Computed values

We ran r2SCAN on the (31-2) surface of TlAgHgSe3 (space group Cm) and found that its γ_surf is 0.23 J/m2.

We ran r2SCAN on the (112) surface of TiPd2 (space group I4/mmm) and found that its γ_surf is 1.78 J/m2.

When the (110) facet of ordered CsHg0.5Cd0.5F3 (space group Fm-3m) is calculated with r2SCAN, the γ_surf is 0.45 J/m2.

We ran r2SCAN on the (01-1) facet of Bi10Ge4O23 (space group P1) and found that its γ_surf is 0.73 J/m2.

When the (001) facet of tetraarsenic pentasulfide (space group P21/m) is calculated with r2SCAN+rVV10, the γ_surf is 0.19 J/m2.

We ran r2SCAN on the (112) facet of RhSc6N4 (space group I4/mmm) and found that its γ_surf is 1.43 J/m2.

When the (201) facet of ZrCr4N5 (space group C2/m) is calculated with r2SCAN, the γ_surf is 1.71 J/m2.

We ran r2SCAN+rVV10 on the (0001) facet of tetradymite-type Bi2TeSe2 (Se-terminated, with Bi beneath) and found that its γ_surf is 0.15 J/m2.